r2SCAN meta-GGA run on Dy2O3 (Pbcn) (remark: 4f moments left out) finished: net magnetization = 0.00 μB/atom
r2SCAN meta-GGA run on hexagonal LaScNiP₂ (P6₃mc, No. 186) finished: G = 70 GPa, Young's modulus = 174 GPa